Cu2AgAl3O6 in C2/m by LDA => unit cell volume (Z = 2) 238.8 Å³